r²SCAN+rVV10 gives HfTeSe [C2/m] a phonon contribution to the entropy (T = 50 K) of 18.6 J/(mol K), a phonon contribution to the entropy (T = 100 K) of 49.8 J/(mol K), a phonon contribution to the entropy (T = 200 K) of 94.2 J/(mol K), a phonon contribution to the entropy (T = 298 K) of 122.7 J/(mol K), a phonon contribution to the entropy (T = 600 K) of 174.0 J/(mol K) and a phonon contribution to the entropy (T = 1000 K) of 212.1 J/(mol K).